When MgZn$_{2}$S$_{2}$Se(010) surface (space group Imm2, #44) (11.8 Å film) is calculated with HSE06, the surface electron affinity is 3.37 eV.
We ran PBEsol on Nb$_{3}$Rh (space group Pm$\bar{3}$n, #223) (+2% biaxial strain in the (111) plane) and found that its lowest optical phonon at the zone centre (negative if imaginary) is 101.2 cm⁻¹.
We ran EAM (force field) on Ti$_{3}$MoAlCo (space group Amm2, #38) and found that its volume is 16.2 Å³/atom.
We ran r2SCAN on CaCo$_{3}$P$_{2}$ (space group C2/m, #12) and found that its formation energy is -0.67 eV/atom.
We ran r2SCAN+rVV10 on Co$_{2}$TiSe$_{3}$ (space group P2$_{1}$/m, #11) and found that its mean Bader basin volume (Co) is 12.2 Å³, its mean Bader basin volume (Ti) is 9.8 Å³ and its mean Bader basin volume (Se) is 27.6 Å³.
When TlVBr$_{4}$ (space group C2/m, #12) is calculated with HSE06, the calculated least direct gap is 2.00 eV and the calculated band gap with spin-orbit coupling is 1.93 eV.
We ran PBEsol+U on BaAg2TiF8 (space group P2/m) (+1.5% biaxial strain in the (100) plane) and found that its calculated smallest direct gap is 2.202 eV.
When TiTa$_{6}$Ru$_{2}$ (space group C2/m, #12) is calculated with r2SCAN, the quadrupole coupling size (Ru) is 66.8 MHz and the highest NQR line (Ru) is 19.9 MHz.
We ran r2SCAN on Ag$_{4}$Zn$_{5}$Ga$_{2}$ (space group C2/m, #12) and found that its volume is 16.3 Å³/atom.
When MgVO$_{3}$ (space group Cmcm, #63) is calculated with r2SCAN+U, the net magnetic moment is 0.00 μB/atom.
We ran r2SCAN on the 193Ir Mössbauer effect in Mg$_{2}$Ir$_{5}$InSi$_{2}$ (space group P4/mbm, #127) and found that its mean isomer shift against Ir metal is -0.59 mm/s.
When Y2CuZn2 (space group C2/m) is calculated with r2SCAN, the mean Bader charge (Y) is 1.53 e, the mean Bader charge (Cu) is -0.93 e and the mean Bader charge (Zn) is -1.07 e.
We ran r2SCAN+D3(BJ)-ATM on KAlO2 (space group P63/mmc) and found that its lowest optical phonon at the zone centre (negative if imaginary) is 97.91 cm⁻¹, its mean electronic relative permittivity is 3.065, its long-wavelength refractive index (mean over directions) is 1.751 and its birefringence (extraordinary less ordinary index) is 0.016. When KAlO2 (cubic, Fd-3m) is measured, the refractive index is 1.603 (single crystal, at 589 nm).
When Ba2ZnSeO6 (space group Fm-3m) is calculated with PBEsol+D3(BJ), the formation energy is -1.92 eV/atom.
We ran r2SCAN on Ca2MgPd3Al4 (space group P-4m2) and found that its interband ε2 (3 eV) is 3.6 and its interband ε2 (5 eV) is 4.6.
We ran r2SCAN on Sr$_{2}$Au$_{3}$Bi (space group Fmmm, #69) and found that its formation energy is -0.79 eV/atom.